DFT results

When the manganese scandium chromium oxide MnSc2CrO6 in P21/c is calculated with r2SCAN+U, the E_above_hull is 39 meV atom⁻¹ and the calculated density is 4.72 g/cm3.
We ran r2SCAN on BaZn2(BO3)2 in P212121 and found that its E_above_hull is 5 meV atom⁻¹, its atomization energy per atom is 5.56 eV per atom and its calculated density is 4.61 g/cm3.
When the silver palladium chloride AgPdCl4 in P-1 is calculated with r2SCAN+rVV10, the E_above_hull is 50 meV atom⁻¹, the atomization energy per atom is 2.77 eV per atom and the calculated density is 4.26 g/cm3.
We ran r2SCAN+rVV10 on C7H7CuINO2 in P21/c and found that its E_above_hull is 176 meV atom⁻¹, its atomization energy per atom is 4.84 eV per atom, its calculated density is 2.56 g/cm3 and its formation energy with SOC is -0.290 eV per atom.
When the yttrium osmium oxide Y5Os2O12 in C2/m is calculated with r2SCAN, the E_above_hull is 7 meV atom⁻¹, the atomization energy per atom is 6.71 eV per atom, the calculated density is 6.79 g/cm3 and the formation energy with SOC is -2.981 eV per atom.
We ran r2SCAN+rVV10 on C14H20O4 in P-1 and found that its E_above_hull is 126 meV atom⁻¹, its atomization energy per atom is 4.68 eV per atom and its calculated density is 1.49 g/cm3.
We ran r2SCAN+rVV10 on C19H16CrO3Si in P-1 and found that its E_above_hull is 338 meV atom⁻¹, its atomization energy per atom is 5.15 eV per atom and its calculated density is 1.46 g/cm3.
When Hf3O3N2 in Cm is calculated with r2SCAN, the E_above_hull is 58 meV atom⁻¹, the atomization energy per atom is 7.58 eV per atom, the calculated density is 9.08 g/cm3 and the formation energy with SOC is -2.926 eV per atom.
We ran r2SCAN+U on the lithium cerium yttrium fluoride Li2CeYF8 in I-4 and found that its E_above_hull is 19 meV atom⁻¹ and its calculated density is 4.32 g/cm3.
When Sr2GaSiP in P21/m is calculated with r2SCAN+rVV10, the E_above_hull is 102 meV atom⁻¹, the atomization energy per atom is 3.84 eV per atom and the calculated density is 3.63 g/cm3.
When Sr(BH4)2 in Pbcn is calculated with r2SCAN, the E_above_hull is 0.0 meV atom⁻¹, the atomization energy per atom is 3.42 eV per atom and the calculated density is 1.75 g/cm3.
We ran r2SCAN on Na2Au2P2S6 in C2 and found that its E_above_hull is 4 meV atom⁻¹, its atomization energy per atom is 3.39 eV per atom, its calculated density is 4.23 g/cm3 and its formation energy with SOC is -0.589 eV per atom.
When P4S6 in P21/c is calculated with r2SCAN+rVV10, the E_above_hull is 10 meV atom⁻¹, the atomization energy per atom is 3.47 eV per atom and the calculated density is 2.24 g/cm3.
When the rubidium zinc phosphide RbZnP in P-6m2 is calculated with r2SCAN+rVV10, the E_above_hull is 0.0 meV atom⁻¹, the atomization energy per atom is 2.57 eV per atom and the calculated density is 3.93 g/cm3.
We ran r2SCAN on the lithium scandium neptunium selenide Li2ScNpSe4 in P2/m and found that its E_above_hull is 28 meV atom⁻¹, its atomization energy per atom is 4.48 eV per atom, its calculated density is 5.60 g/cm3 and its formation energy with SOC is -1.745 eV per atom.
We ran r2SCAN on BaEu(OH)2Cl2 in P3m1 and found that its E_above_hull is 38 meV atom⁻¹, its atomization energy per atom is 4.44 eV per atom and its calculated density is 4.10 g/cm3.
When PuCm2O6 in P-3m1 is calculated with r2SCAN (remark: One compound that might be among its lowest competing phases, Pu9CmO20 (structure by analogy, space group P-1, with 30 atoms in its primitive cell), went uncalculated, so the energy above the hull may be too low), the E_above_hull is 0.0 meV atom⁻¹.
We ran r2SCAN on Pb2CmSbO6 in C2/c and found that its E_above_hull is 26 meV atom⁻¹, its atomization energy per atom is 4.87 eV per atom, its calculated density is 9.71 g/cm3, its total magnetic moment is 0.00 μB per formula unit and its formation energy with SOC is -1.894 eV per atom.
We ran r2SCAN+rVV10 on Cs6Au2ICl2 in C2/m and found that its E_above_hull is 82 meV atom⁻¹, its atomization energy per atom is 2.71 eV per atom, its calculated density is 4.18 g/cm3 and its formation energy with SOC is -1.194 eV per atom.
We ran r2SCAN on NaPaGeO5 in C2/c and found that its E_above_hull is 39 meV atom⁻¹, its atomization energy per atom is 5.96 eV per atom, its calculated density is 5.57 g/cm3 and its formation energy with SOC is -2.782 eV per atom.
When KLiNp2Cl8 in P-1 is calculated with r2SCAN+rVV10, the E_above_hull is 117 meV atom⁻¹, the atomization energy per atom is 4.23 eV per atom, the calculated density is 3.85 g/cm3 and the formation energy with SOC is -2.282 eV per atom.
We ran r2SCAN on the cesium aluminum chromium oxide CsAlCr2O8 in C2/m and found that its E_above_hull is 0.0 meV atom⁻¹, its atomization energy per atom is 5.07 eV per atom and its calculated density is 3.31 g/cm3.
When LiSrB9O15 in R3c is calculated with r2SCAN, the E_above_hull is 1 meV atom⁻¹, the atomization energy per atom is 6.60 eV per atom and the calculated density is 2.50 g/cm3.
We ran r2SCAN+rVV10 on C8H7BrO3 in C2/c and found that its E_above_hull is 242 meV atom⁻¹, its atomization energy per atom is 4.96 eV per atom and its calculated density is 1.94 g/cm3.